DFT results

WN2 [P-6m2] / optB88-vdW / unit cell volume (Z = 1): 29.01 Å³
NbNi12Sn3 [P4/mmm] / r2SCAN / cell volume: 198.6 Å³ / number of formula units Z: 1
Mg₂Sc₂Pd₃Pt₉ [I4/mmm, No. 139] / HSEsol / unit cell volume (Z = 2): 480.0 Å³
CaAgS2 [P4/mmm] / SevenNet-l3i5 (machine-learned potential) / volume of the conventional unit cell: 84.26 Å³ / number of atoms in the cell: 4 / volume per atom: 21.07 Å³
MoNi₃ [Pmmn, No. 59] / r2SCAN / cell volume V: 92.47 Å³ / number of atoms in the cell: 8 / volume per atom: 11.56 Å³
Nd11Ir4In9 [Cmmm] / r2SCAN / cell volume V: 1269 Å³ / number of formula units Z: 2
Ba₂CoMnO₅ [Ima2, No. 46] / PBE+U / cell volume (36 atoms): 533.9 Å³ / volume per atom: 14.83 Å³
Sc₅Ge₃ [P6₃/mcm, No. 193] / PET-OMATPES (a learned potential that was trained on r2SCAN), at its own relaxed structure and not DFT's / unit cell volume: 323.0 Å³ / number of atoms in the cell: 16
Cs2KCd3P3 [P4/nmm] / r2SCAN / unit cell volume: 520.7 Å³ / number of atoms in the cell: 18
Ba₃HfZr₂O₉ [P-3m1, No. 164] / MACE-MPA-0 (machine-learned potential) / cell volume (15 atoms): 228.5 Å³
Cd₄SeSPo₂ [Fmm2, No. 42] / r2SCAN / unit-cell volume: 1036 Å³ / number of formula units Z: 4
Y₂AgCu₃ [P4mm, No. 99] / PET-OMat-S (machine-learned potential) / cell volume: 112.2 Å³ / number of formula units Z: 1